Computed values

MgRh2Sn2Y (No. 12)
functional: PET-OMat-S (machine-learned potential)
cell volume V: 244.3 Å³
number of atoms in the cell: 12

Cu3Hf (No. 59)
functional: DFT (r2SCAN)
cell volume V: 111.0 Å³
number of formula units Z: 2
volume per atom: 13.87 Å³

Ga2SeTe (No. 8)
functional: r2SCAN+rVV10
cell volume V (16 atoms): 440.8 Å³

AgAu2Mg2Sc2Zn (No. 115)
functional: DFT (r2SCAN)
cell volume V: 145.6 Å³
number of atoms in the cell: 8
volume per atom: 18.20 Å³

Mg2Zn3SeS4 (I-4m2)
functional: DFT (r2SCAN)
cell volume V: 428.0 Å³
number of atoms in the cell: 20

CoNi2PtRh4 (No. 8)
functional: DFT (r2SCAN)
cell volume V: 209.0 Å³
number of formula units Z: 2
volume per atom: 13.07 Å³

orthorhombic GaLuO3
functional: DFT (r2SCAN)
cell volume V: 213.3 Å³
number of formula units Z: 4

Cu3Ge (No. 221)
functional: DFT-PBEsol
cell volume V (Z = 1): 48.90 Å³

MnOs (No. 194)
functional: DFT-PBE
cell volume V: 52.68 Å³
number of formula units Z: 2
volume per atom: 13.17 Å³

GaBAsSb (P3m1)
functional: DFT (r2SCAN)
cell volume V (Z = 3): 248.7 Å³

Lu12Zr10GeSiO42 (P1)
functional: DFT (r2SCAN)
cell volume V: 934.6 Å³
number of formula units Z: 1

AlLi2 (No. 63)
functional: DFT-PBEsol
cell volume V (Z = 4): 196.5 Å³
volume per atom: 16.38 Å³